Calculated properties

Task: estimate the r²SCAN result for tetragonal Ta$_{3}$Ba$_{2}$RbO$_{10}$ (space group P4/mmm).
Answer: total spin moment 0.00 μB per formula unit

Task: estimate the r²SCAN result for orthorhombic InCuNi$_{14}$ (space group Amm2).
Answer: total spin moment 8.98 μB per formula unit

Q: What does r²SCAN give for Li5Cu2Ge2 (space group P-3m1)?
A: The total spin moment is 0.00 μB per formula unit.

Task: estimate the r2SCAN+U result for triclinic V$_{2}$YCaO$_{6}$ (space group P1).
Answer: total spin moment 0.00 μB per formula unit